Simulation summary

monoclinic La₆As₃TeS₂ in C2/m, monoclinic was studied in r2SCAN+rVV10, where its field gradient Vzz (Te) equals -2.58 ×10²¹ V/m², its field gradient's asymmetry (Te) equals 0.84, its field gradient Vzz (S) equals -0.47 ×10²¹ V/m², its field gradient's asymmetry (S) equals 0.86, its quadrupole coupling size (S) equals 0.785 MHz and its highest NQR line (S) equals 0.438 MHz.

Within HSE06, rhombohedral La₅Y₃S₈ in R3̄m, rhombohedral is found to have a calculated band gap of 0.00 eV.

P42/mnm ZnSb2O6(100) on Pm-3m BaSnO3(100) was studied in r2SCAN+rVV10, where its work of separation equals 1.32 J/m², its shortest distance across equals 1.90 Å and its interface dipole equals 1.44 eV.

Within r²SCAN, tetragonal Ba₂RhPdGe in P4/nmm, tetragonal is found to have an interband ε2 (0.5 eV) of 31, an interband ε2 (0.75 eV) of 21, an interband ε2 (1 eV) of 16, an interband ε2 (1.25 eV) of 19, an interband ε2 (1.5 eV) of 15 and an interband ε2 (2 eV) of 12.

Within r2SCAN+rVV10, orthorhombic CsK₂GaSb₂ in Ibam, orthorhombic is found to have a field gradient Vzz (Cs) of -14.9 ×10²¹ V/m², a field gradient's asymmetry (Cs) of 0.05, a quadrupole coupling size (Cs) of 1.24 MHz, a highest NQR line (Cs) of 0.266 MHz, a field gradient Vzz (K) of -2.65 ×10²¹ V/m² and a field gradient's asymmetry (K) of 0.23.

Within r²SCAN, tetragonal Sr₂MgPt₃Ge₄ in P4̄m2, tetragonal is found to have a mean Bader basin volume (Sr) of 18.1 Å³, a mean Bader basin volume (Mg) of 6.4 Å³, a mean Bader basin volume (Pt) of 26.1 Å³ and a mean Bader basin volume (Ge) of 20.4 Å³.

Within r²SCAN, hexagonal RbCr₃S₃ in P6₃/m, hexagonal is found to have a volume of 22.0 Å³ per atom.

hexagonal La₃CuSiSe₇ in P6₃, hexagonal was studied in r2SCAN+rVV10 and r2SCAN, where its largest longitudinal e equals 0.48 C/m², its largest longitudinal d equals 10.5 pC/N, its largest shear d equals 14.1 pC/N, its size of hydrostatic d equals 1.6 pC/N, its largest longitudinal g equals 70.7 mV m/N and its largest thickness coupling k2 equals 1.8 %.

Within r²SCAN, orthorhombic Ir₅Ga₆ in Immm, orthorhombic is found to have an elastic constant (C11) of 334 GPa, an elastic constant (C12) of 146 GPa, an elastic constant (C13) of 143 GPa, an elastic constant (C22) of 360 GPa, an elastic constant (C23) of 146 GPa and an elastic constant (C33) of 303 GPa.

cubic Li₂MgSi in P4̄3m, cubic was studied in r²SCAN, where its volume equals 16.0 Å³ per atom.

Within PBEsol, orthorhombic Hg₅S₃SeTe in Imm2, orthorhombic is found to have a formation energy of -0.17 eV per atom.

The point defect Fᵢ in rhombohedral Sc₂MgO in R3̄m, rhombohedral was studied in r²SCAN, where its binding energy of one added F atom equals 4.94 eV, its volume that one added F atom takes up equals 8.2 Å³ and its change of the cell's net moment with one F atom added equals 0.00 μB.

Within vdW-DF2, cubic ordered MgTe₀.₇₅S₀.₂₅ in P4̄3m, cubic is found to have a shear modulus (Hill average) of 16.90 GPa, a Young's modulus (Hill average) of 44.01 GPa, a highest zone-centre vibration of the computed cell of 288.2 cm⁻¹, an energy of mixing from MgTe and MgS in the F-43m structure of 38.29 meV/atom, a Poisson's ratio (Hill average) of 0.302 and a longitudinal speed of sound in a polycrystal of 4.299 km/s.

monoclinic Tl₂IrI₂Br₄ in C2/m, monoclinic was studied in r2SCAN+rVV10, where its energy above hull equals 47 meV/atom, its cohesive energy equals 2.88 eV/atom, its density equals 6.94 g/cm³ and its formation energy with spin-orbit coupling equals -0.493 eV/atom.

triclinic C₁₄H₁₈N₆ in P1̄, triclinic was studied in r2SCAN+rVV10, where its formation energy equals 0.01 eV per atom.

orthorhombic SrCaV₂O₆ in Pmc2₁, orthorhombic was studied in HSE06, where its sizes of the largest moments within atomic spheres (V) equals 0.76 μB.

ZrS2 in Fd-3m was studied in LDA, where its volume equals 22.0 Å³ per atom.

Within r2SCAN+rVV10, hexagonal Ca₂SnBi₂ in P6₃/mmc, hexagonal is found to have a unscreened plasma energy of free electrons of 2.86 eV, a least unscreened plasma energy over polarisations of 2.49 eV, a lowest plasmon of 11.92 eV, a plasmonic quality −ε1/ε2 at 633 nm of 0.23, a sunlight absorbed by an opaque piece of 46 % and a daylight through a 10 nm film of 33 %.

monoclinic InCrSe₃ in P2₁/m, monoclinic was studied in r2SCAN+rVV10, where its magnetic moment equals 0.00 μB per atom.

orthorhombic Sr₂Si₅N₈ in Pmn2₁, orthorhombic (at 600 K) was studied in r²SCAN, where its lattice thermal conductivity equals 2.7 W/(m K), its isotopically pure lattice thermal conductivity equals 2.8 W/(m K), its lattice thermal conductivity in 100 nm grains equals 2.5 W/(m K), its lattice thermal diffusivity equals 0.94 mm²/s, its isochoric heat capacity equals 2.91 MJ/(m³ K) and its heat capacity weighted anharmonic linewidth percent of frequency equals 4.7.

Within r2SCAN+U+rVV10, rhombohedral Tl₃MnIn₃Cl₈ in R3̄m, rhombohedral is found to have a hole mass (in the ab plane) of 0.72 m_e and a hole mass (along c) of 0.61 m_e.

Ti4Mo2Zn3C3 in C2/c was studied in r²SCAN, where its volume equals 13.4 Å³ per atom.

HfTaAlC in P63mc was studied in r²SCAN, where its shear modulus equals 127 GPa and its Young's modulus equals 308 GPa.

Within r2SCAN+U, monoclinic Ba₃CrSn₂O₉ in C2/m, monoclinic is found to have a Neel temperature of 3.9 K, a mean field temperature of 6.0 K, a Curie Weiss temperature of -4.5 K, a magnon bandwidth of 1.7 meV, a fastest magnon speed of 1.0 km/s and a slowest magnon speed of 0.43 km/s.

Within HSE06 with spin–orbit coupling, orthorhombic Cs₂Te₅ in Cmcm, orthorhombic is found to have a undoped conductivity over relaxation time (a, 600 K) of 0.0014 ×10¹⁸ per Ω m s, a undoped conductivity over relaxation time (a, 900 K) of 0.029 ×10¹⁸ per Ω m s, a undoped conductivity over relaxation time (b, 600 K) of 0.0034 ×10¹⁸ per Ω m s, a undoped conductivity over relaxation time (b, 900 K) of 0.10 ×10¹⁸ per Ω m s, a undoped conductivity over relaxation time (c, 600 K) of 0.0010 ×10¹⁸ per Ω m s and a undoped conductivity over relaxation time (c, 900 K) of 0.025 ×10¹⁸ per Ω m s.

Within PBEsol+DMFT, tetragonal Pd₂B in I4/mcm, tetragonal is found to have a largest lasting moment of a d shell in the paramagnet of 0.015 μB, a largest instantaneous moment of a d shell of 0.811 μB and a mass enhancement of the quasiparticles of 1.043.

cubic Ba₂InIrO₆ in Fm3̄m, cubic was studied in r²SCAN, where its electrons per atom (filled shells, Ir 5d) equals 6.3, its band centre from the Fermi level (filled shells, Ir 5d) equals -4.62 eV, its electrons per atom (filled shells, O 2p) equals 5.0 and its band centre from the Fermi level (filled shells, O 2p) equals -3.57 eV.

Within r²SCAN, monoclinic Ca₂CuF₈ in C2/m, monoclinic is found to have an energy above hull of 40 meV/atom, a cohesive energy of 4.26 eV/atom and a density of 3.47 g/cm³.

Within r²SCAN, tetragonal CuAuGa₄ in P4/mmm, tetragonal is found to have a vibrational free energy (50 K) of 24 meV/atom, a vibrational free energy (100 K) of 19 meV/atom, a vibrational free energy (200 K) of -5 meV/atom, a vibrational free energy (298 K) of -40 meV/atom, a vibrational free energy (600 K) of -192 meV/atom and a vibrational free energy (1000 K) of -453 meV/atom.

The (110) surface of In2GeSe4 in C2/m (ending in Se over In, from the bulk band edges) was studied in HSE06, where its surface electron affinity equals 4.73 eV.

Within r2SCAN with HSE06 band edges, the point defect Cr_Zn in triclinic BiZn₂VO₆ in P1̄, triclinic (site 2i at 0.28 0.39 0.67, in the growth that favours it most) is found to have a formation energy with Fermi level at valence band top (charge +4) of -4.27 eV, a formation energy with Fermi level at valence band top (charge +3) of -3.90 eV, a formation energy with Fermi level at valence band top (charge +2) of -2.91 eV, a formation energy with Fermi level at valence band top (charge +1) of -0.79 eV, a formation energy with Fermi level at valence band top (charge 0) of 1.96 eV and a formation energy with Fermi level at valence band top (charge -1) of 5.35 eV.

Within r²SCAN, hexagonal ScMgCu in P6̄2m, hexagonal (remark: metallic, and in good metals electrons carry most of the heat) is found to have a bulk over shear modulus of 2.88, a longitudinal sound speed of 5.19 km/s, a transverse sound speed of 2.53 km/s, a mean sound speed of 2.84 km/s, a Debye temperature of 319 K and a minimum lattice thermal conductivity of 0.81 W/(m K).